Calculated properties

DFT (PBEsol) predicts that B₃P₂Sb (Imm2) (at 2 GPa) has a calculated band-gap energy of 0.4 eV.
HSE06 hybrid DFT predicts that a silver vacancy in SnZnCuAgTe₄ (I4̄) has a trap level E_t − E_v (0/1-) of 0.06 eV and a trap depth E_c − E_t (0/1-) of 0.38 eV.
r²SCAN+D3(BJ)-ATM+SOC predicts that Ag₂AuPt (Pmm2) has a calculated band-gap energy of 0.0 eV.
r2SCAN meta-GGA predicts that Ce₂CN₃Br (Cmmm) has a magnetization of 0.18 T.
HSE06 hybrid DFT gives xenotime YPO4 (I41/amd) a high-frequency relative permittivity of 3.01, a refr. index of 1.74, an optical anisotropy Δn of 0.097, a sub-gap reflectivity R of 0.072 and an electronic polarizability of 6.88 Å³ per formula unit. In the lab, it shows a refractive index of 1.72 and a size of the birefringence of 0.095 (xenotime, at 589 nm).
r2SCAN meta-GGA gives Nb4GaC2N (P-6m2) a ratio of absorption cross-section to particle volume for a small sphere suspended in water at wavelengths of 400 to 700 nm of 12 μm²/μm³ and a ratio of absorption cross-section to particle volume for a small sphere suspended in water at wavelengths of 700 to 1350 nm of 6.5 μm²/μm³.
HSE06 hybrid DFT predicts that juangodoyite Na₂CuC₂O₆ has a calculated band-gap energy of 3.8 eV.
r²SCAN+rVV10 predicts that HgAsP (R3m) has an electron mass m* in the basal (ab) plane of 0.19 mₑ and an electron effective mass along the c axis of 0.27 mₑ.